Calculated properties

[rev-vdW-DF2] NbWS₄ (space group Cm), 2D sheet, N = 2 layers: cleaving energy = 0.43 J/m^2
[PET-OMAD-S+D3(BJ) (machine-learned potential)] HfSn₂S₅Se (space group Cm), 2D sheet, 1L: cleaving energy = 0.52 J/m^2
[PBE+D3(BJ)] Zn2NCl (space group R3m), sheet, 1 layer: cleaving energy = 0.34 J/m^2
[PBE+D3(BJ)] TiSn₂SSe₅ (space group Cm), 2D sheet, 1L: cleaving energy = 0.38 J/m^2